First-principles data

GeNb(PO4)3 (R3c) by r2SCAN (remark: has imaginary modes) => most negative phonon frequency -41 cm⁻¹, largest phonon frequency in the Brillouin zone 1289 cm⁻¹
Ca2Pd6SiB (R-3m) by r2SCAN => EFG V_zz (Ca) 0.73 ×10²¹ V/m², (V_xx − V_yy)/V_zz at the Ca site 0.00, absolute value of the nuclear quadrupole coupling constant of calcium 0.721 MHz, highest-frequency Ca NQR line 0.154 MHz, EFG V_zz (Pd) -8.10 ×10²¹ V/m², (V_xx − V_yy)/V_zz at the Pd site 0.26
Sr2Ru3O10 (P-1), (201) surface, ending in RuO6 (out of Ru2O10) over O by r2SCAN => work function φ 5.40 eV
SrLaAu2 (P4/mmm) by r2SCAN => EFG V_zz (Sr) 1.06 ×10²¹ V/m², (V_xx − V_yy)/V_zz at the Sr site 0.00, absolute value of the nuclear quadrupole coupling constant of strontium 7.78 MHz, highest-frequency Sr NQR line 1.30 MHz
Ca2FeCoB2 (P-4m2) by r2SCAN+rVV10 => bulk modulus B 55 GPa
S (Cmme), at a pressure of 4 GPa by HSE06+D3 => lowest zone-center optical phonon frequency (negative if imaginary) 90.71 cm⁻¹
MnGa2Br4Cl4 (C2/m) by r2SCAN+U+rVV10 shifted to the HSE06 gap => zero-frequency electronic refractive index 1.81, high-frequency dielectric constant 3.27, 589 nm refractive index 1.84, Δn (long-wavelength limit) 0.115, birefringence value (Δn) at λ = 589 nm 0.129, Abbe's number 32
CuAsSe (Pbcn), neutral Se vacancy, Se-rich by r2SCAN => defect formation energy 1.90 eV
Tb3CuSnS7 (P6_3) by r2SCAN => energy separation between the two highest valence bands 0.00 eV
X1-La2SiO5, neutral O vacancy (V_O), in the oxygen-rich limit, 4e position at fractional coordinates 0.23, 0.25, 0.3 by r2SCAN => formation energy before relaxation 6.44 eV, total moment difference (final − initial) 0.0 Bohr magnetons
TaVSn2 (I4mm), at a pressure of 3 GPa by HISS => density of states within about 0.2 eV of the Fermi energy 0.412 states/eV per atom, mean Fermi speed 3.155 10⁵ m/s
YGa2Al (Cmcm) by r2SCAN => C_abs/V of a small sphere in water (400–700 nm) 9.5 μm²/μm³, C_abs/V of a small sphere in water (700–1350 nm) 3.3 μm²/μm³
Li3TaSe2Te2 (Cmm2), +1.5% uniaxial strain along [010], other dimensions held by r2SCAN => ε(0) 4.5
SnVO2 (C2/m) by r2SCAN => mass density 6.17 g cm⁻³, energy relative to competing phases 129 meV atom⁻¹, cohesive energy (E_coh) 5.29 eV atom⁻¹, total density of states (TDOS) at E_F 0.15 per eV per atom
AgScS2 (P-3m1), electrons by r2SCAN + SOC (remark: The undoped crystal's own electrons and holes change the coefficient by 10 μV/K or more up to 10¹⁸ per cm³ at 900 K, and the second set's often at heavier doping and lower temperature too. Those values hang on the gap, and on giving electrons and holes the same relaxation time. r2SCAN usually makes a gap too narrow. HSE06 gives these bands a gap of 1.91 eV) => thermoelectric power (TEP) at 900 K with doping of 1e+18 per cubic centimetre -682 μV K⁻¹, thermoelectric power (TEP) at 900 K with doping of 1e+19 per cubic centimetre -501 μV K⁻¹, thermoelectric power (TEP) at 900 K with doping of 1e+20 per cubic centimetre -307 μV K⁻¹, thermoelectric power (TEP) at 900 K with doping of 1e+21 per cubic centimetre -143 μV K⁻¹
ordered Sr0.75Ca0.25Sn3 (P4/mmm) by r2SCAN => elastic constant C11 76.9 GPa, elastic constant C12 31.5 GPa, elastic constant C13 30.9 GPa, elastic constant C33 76.0 GPa, elastic constant C44 29.6 GPa, elastic constant C66 30.8 GPa